Simulation summary

Q: What does r2SCAN+rVV10 give for AlHf3N in Cmcm, No. 63?
A: The width of the hyperbolic range of photon energy is 0.00 eV, the chroma C* is 3, the lightness L* is 75, the redness a* is 0.00, the yellowness b* is 3 and the least plasma energy over polarisations is 1.88 eV.

Task: estimate the r²SCAN result for C4HfZr4 in I4/m, No. 87.
Answer: width of the hyperbolic range of photon energy 0.00 eV, chroma C* 4, lightness L* 73, redness a* -2, yellowness b* 4 and least plasma energy over polarisations 3.38 eV